Simulation summary

| Formula | Space group | Theory | Electronic DOS at the Fermi energy [per eV per atom] |
|---|---|---|---|
| Ag14AuAl | Amm2, orthorhombic | DFT-r2SCAN | 0.25 |
| Fe2Ni5Si | Pbam, orthorhombic | DFT-r2SCAN | 0.81 |
| Cr3Pd12In | P4/mmm, tetragonal | DFT-r2SCAN | 1.16 |
| γ-TiAl | - | DFT-r2SCAN | 0.76 |
| Ba8Si6Bi | Pbcn, orthorhombic | DFT-r2SCAN | 0.093 |
| Zr2Ru3Ga2 | C2/m, monoclinic | DFT-r2SCAN | 0.55 |
| La2PdCu | Amm2, orthorhombic | DFT-r2SCAN | 0.98 |
| Sc2Ni3RhSi4 | P-4m2, tetragonal | DFT-r2SCAN | 0.40 |